Compound & Symmetry & Functional & Mean bond length between the As site and its 6 nearest neighbours [Å] \\
\hline
AsBiGe2Te5 & No. 8 & r²SCAN & 3.062 \\